Calculations on BN in P-6m2 with r²SCAN+rVV10 yield a unit cell volume (Z = 2) of 35.13 Å³ and a volume per atom of 8.782 Å³.
With r²SCAN+rVV10, we obtain for 3R-molybdenum(IV) selenide a unit cell volume (hexagonal axes) of 186.3 Å³, a number of atoms in the cell of 9 and a volume per atom of 20.70 Å³.
Calculations on Cs3BiF6 in P21/c with DFT-r2SCAN yield a unit cell volume (Z = 2) of 495.8 Å³.
With DFT-PBEsol, we obtain for MgZn4S5 in R3m a unit cell volume (hexagonal axes) of 596.3 Å³, a number of formula units Z of 3 and a volume per atom of 19.88 Å³.
Calculations on Cr2CoGe in F-43m with DFT-r2SCAN (remark: doubtful) yield a unit cell volume (16 atoms) of 205.9 Å³.
Calculations on Li2CdTl in F-43m with DFT-PBEsol yield a unit cell volume of 304.3 Å³ and a number of formula units Z of 4.
Calculations on SrCdC2N4 in Cmcm with DFT-r2SCAN yield a unit cell volume (32 atoms) of 516.3 Å³.
Calculations on strontium orthoborate (Sr3(BO3)2) in R-3c with DFT-r2SCAN yield a unit cell volume (hexagonal axes) of 890.3 Å³ and a number of atoms in the cell of 66.
With DFT-r2SCAN, we obtain for La2Pt6AlSi in Pmmn a unit cell volume (Z = 2) of 397.8 Å³.
With DFT-PBE, we obtain for CsZn2F5 in P-62m a unit cell volume of 137.4 Å³ and a number of formula units Z of 1.
Calculations on LaAgAu3 in Imm2 with DFT-HSE06 yield a unit cell volume of 219.1 Å³ and a number of atoms in the cell of 10.
Calculations on cobalt thiophosphate (CoPS3) in C2/m with r²SCAN+rVV10 yield a unit cell volume (Z = 4) of 348.1 Å³ and a volume per atom of 17.40 Å³.
Calculations on FeHfF6 in R-3m with PET-OMat-S (machine-learned potential) yield a unit cell volume (hexagonal axes) of 411.0 Å³, a number of atoms in the cell of 24 and a volume per atom of 17.12 Å³.
Calculations on CsAcSSe in R3m with DFT-r2SCAN yield a unit cell volume (hexagonal axes, Z = 3) of 446.3 Å³ and a volume per atom of 37.19 Å³.
With optB86b-vdW, we obtain for As2SSe2 in R-3m a unit cell volume (hexagonal axes) of 332.8 Å³, a number of formula units Z of 3 and a volume per atom of 22.18 Å³.
With PBE+D3, we obtain for FeB-type hafnium monosilicide a unit cell volume (Z = 4) of 133.2 Å³ and a volume per atom of 16.65 Å³.
With r²SCAN+D3(BJ), we obtain for AgBrCl in P21/m a unit cell volume of 154.3 Å³ and a number of atoms in the cell of 6.
Calculations on In3AlP3N in Pmm2 with MACE-MPA-0 (machine-learned potential) yield a unit cell volume (Z = 1) of 171.4 Å³.
With DFT-PBE, we obtain for In4P2AsSb in Pmm2 a unit cell volume of 236.5 Å³ and a number of formula units Z of 1.
Calculations on PtC6N4H12Cl2 in P-1 with r²SCAN+rVV10 yield a unit cell volume (25 atoms) of 266.0 Å³.
With vdW-DF3-opt2, we obtain for ZrPt2S3Se3 in P3m1 a unit cell volume (9 atoms) of 185.2 Å³.
Calculations on MgTa2B6 in P6/mmm with DFT-PBE yield a unit cell volume of 82.53 Å³ and a number of formula units Z of 1.
Calculations on Li2WS4 in I-42m with DFT (LDA) (remark: doubtful: it relaxed to a cell whose proportions differ from the given one's by over 8%) yield a unit cell volume (14 atoms) of 304.5 Å³.
Calculations on MgZnSe2 in R-3m with DFT-PBE yield a unit cell volume (hexagonal axes) of 241.9 Å³ and a number of formula units Z of 3.
With AM05, we obtain for rock-salt scandium monoarsenide in Fm-3m a unit cell volume of 158.8 Å³ and a number of atoms in the cell of 8.
With DFT-r2SCAN, we obtain for HfPtGa in P-62m a unit cell volume (9 atoms) of 155.4 Å³.
With DFT-r2SCAN, we obtain for Zn5Ga10Ge5As4P16 in I-4 a unit cell volume (80 atoms) of 1644 Å³.
With rigid-ion Morse (force field), we obtain for SrCa5O6 in C2/m a unit cell volume of 339.4 Å³ and a number of formula units Z of 2.
Calculations on SnSiO4 in I41/amd with DFT-r2SCAN yield a unit cell volume of 253.7 Å³ and a number of formula units Z of 4.
With DFT-r2SCAN, we obtain for CaGdI5 in P1 a unit cell volume of 407.1 Å³ and a number of atoms in the cell of 7.
With PBE+D3(BJ), we obtain for TiSSe in P3m1 a unit cell volume of 173.5 Å³, a number of atoms in the cell of 9 and a volume per atom of 19.28 Å³.
With r²SCAN+rVV10, we obtain for Th2OsSn in P21/m a unit cell volume of 216.8 Å³ and a number of atoms in the cell of 8.